{"formula": "AgAlSeS", "sg": "No. 24", "xc": "vdW-DF-cx", "unit cell volume [Å³]": 366.7, "number of atoms in the cell": 16, "volume per atom [Å³]": 22.92}